DFT results

| compound | space group | theory | result |
|---|---|---|---|
| ZnAl2Se3Te | P1 | DFT (LDA) | conventional cell volume 171.7 Å³; number of atoms in the cell 7 |
| 3R-CuGaO2 | - | rVV10 | conventional cell volume (hexagonal axes, Z = 3) 138.6 Å³; volume per atom 11.55 Å³ |